{"formula": "Pr3EuAl4O12", "sg": "C2", "xc": "r²SCAN", "valence band effective density of states Nv at 300 K [cm^-3]": 2.4e+20, "spacing between the uppermost valence band and the next one of like spin [eV]": 0.02, "splitting between the highest spin-up and highest spin-down valence states [eV]": 0.09}